Computed values

Formula & Space group & Case & Method & Remark & Result \\
\hline
Cs2In2(Te4O10)(TeO3)2 & P-1 & (11-1) surface, ending in O over O (out of CsO2), CsO (out of CsO2) and Te, from the bulk band edges & HSE & - & surface IP 6.70 eV \\
KTlCdCl6 & P312 & - & r²SCAN+rVV10 & - & calculated minimum direct energy gap 2.85 eV; calculated band gap in the presence of spin-orbit coupling 2.79 eV \\
alpha-aluminium oxide & - & As replacing Al, at the chemical potential limit most favorable to the defect & r²SCAN with HSE06 band edges & - & formation energy at the VBM for charge state +2 -4.27 eV; formation energy at the VBM for charge state +1 -0.45 eV; formation energy at the VBM for charge state 0 3.07 eV; formation energy at the VBM for charge state -1 9.24 eV; formation energy at the VBM for charge state -2 15.88 eV; formation energy at the VBM for charge state -3 23.75 eV \\
ScNiIn & P-62m, #189 & - & r²SCAN & - & modulus of the indium nuclear quadrupole coupling e²Qq/h 134 MHz; highest nuclear quadrupole resonance frequency of indium 21.8 MHz \\
ScNi$_2$(111)/ZnTe(110) interface & - & - & r²SCAN+rVV10 with HSE06 band edges & this method failed a lab check: a barrier's change between two metals on one substrate & Φ$_{Bn}$ 0.679 eV; Φ$_{Bp}$ 1.36 eV \\
Ti2NbB6 & R-3m & - & r²SCAN & - & intraband plasma energy at the r2SCAN level 6.14 eV; ρ(300 K) for 8 nm × 8 nm wire from r2SCAN 17.7 μΩ·cm; phonon-limited electrical resistivity at 77 K from the Ziman formula 0.21 μΩ·cm; τ$_{Drude}$ (300 K, r2SCAN) 22.5 fs; r2SCAN relative temperature coefficient of the electron-phonon resistivity, d(ln ρ)/dT, at 300 K 0.521 % per K; maximum-to-minimum directional resistivity ratio from the r²SCAN functional 1.05 \\
TlAg$_2$PdBr$_8$ & P2/m, #10 & - & r²SCAN+rVV10 & - & μ_0M_s 0.035 T; electron spin polarisation at ε$_F$ 88 % \\
LaGaSi$_2$ & P-3m1, #164 & - & r²SCAN & - & width of the energy range where the principal components of Re ε differ in sign 0.01 eV; mean ε2 over 800–2500 nm (interband only, no Drude term) 29 \\
Hf$_3$Co$_2$Cu & Cmmm, #65 & - & r²SCAN & - & plasma frequency 4.15 eV; Fermi velocity v$_F$ (rms) 4.73 ×10⁵ m/s; ρλ 14.7 ×10⁻¹⁶ Ω m²; min. plasma freq. 3.93 eV; maximum Drude plasma frequency 4.41 eV; ρλ along the most favorable axis 12.4 ×10⁻¹⁶ Ω m² \\
Ba$_8$AgBi$_5$ & I-4, #82 & - & HSE & - & calculated minimum direct energy gap 1.23 eV; calculated band gap in the presence of spin-orbit coupling 0.76 eV; calculated E$_g$^dir (with SOC) 0.85 eV \\
NaH2Cl3 & P21/m & - & r²SCAN+rVV10 & - & minimum hydrogen–chlorine bond distance d$_{min}$ 1.30 angstrom; minimum sodium–chlorine bond distance d$_{min}$ 2.73 angstrom \\
Bi$_2$Ge$_3$O$_9$ & P6$_3$/m, #176 & Co replacing Ge & r²SCAN, against HSE06's band edges & - & donor transition level below the conduction band minimum 4.17 eV; defect PL peak position 1.94 eV; classical barrier for nonradiative carrier capture 1.10 eV \\
CuIrTeO6 & P-31c & - & r²SCAN & - & Curie temperature T$_C$ 346 K; T$_{ord}$ (mean field) 472 K; Weiss temperature 471 K; bandwidth of the spin-wave dispersion 336 meV \\
Sn6Ge2Te5Se3 & Immm & - & optB88-vdW & doubtful: it includes the strain energy of another functional's geometry & formation enthalpy -0.30 eV/atom \\
SrFe$_2$O$_4$ & P2$_1$, #4 & - & r²SCAN+U & - & total magnetic moment per atom 0.00 μB per atom \\
CaNiZnSi$_2$ & I-4m2, #119 & - & HSE & - & volume per atom 16.3 Å³ per atom \\
BaSr$_5$Si$_2$O$_{10}$ & Fmm2, #42 & biaxial ε$_∥$ = -1.2%, (001) plane & r²SCAN & - & E(ε) − E(0) 2.277 meV atom⁻¹; mean biaxial stress (tension positive) -2.094 GPa \\
Li$_2$Zn$_3$SnN$_4$ & I-42m, #121 & - & ensemble Monte Carlo (on r²SCAN's valleys corrected by HSE06) & - & electron peak velocity v$_{peak}$ 3.22 10⁷ cm/s; field strength at which the electron drift velocity rises to 90% of its maximum 70 kV/cm; Monte Carlo electron mobility along the field 1800 cm2/V·s; average electron velocity over the first 50 nm at 300 kV/cm 4.48 10⁷ cm/s \\
Ni$_2$RhPt$_8$ & C2/m, #12 & - & r²SCAN & - & Fermi-level DOS including spin-orbit effects 1.14 per eV per atom; spin-orbit-corrected cohesive energy E$_{coh}$ 5.11 eV/atom \\
mercury(II) fluoride & Pnma, #62 & - & HSE & - & lowest optical phonon frequency at Γ (imaginary shown as negative) 32.78 cm-1 \\
Mg4PdPt3 & R-3m & - & r²SCAN & - & imaginary part of the dielectric constant due to interband transitions at 3 eV 7.1; imaginary part of the dielectric constant due to interband transitions at 5 eV 4.6 \\
Im-3m Nb(110) on P4mm PbTiO3(100) & - & - & r²SCAN+rVV10 & - & minimum atom–atom distance between film and substrate 2.08 angstrom; dipole potential step across the interface 1.21 eV \\
Ni3Ga4O6F6 & I-43m & - & PBE+U & - & formation enthalpy -1.86 eV/atom \\
Ca$_2$LaNbO$_6$ & R-3, #148 & - & MACE-MPA-0+D3(BJ) (machine-learned potential) & - & volume per atom 14.5 Å³ per atom \\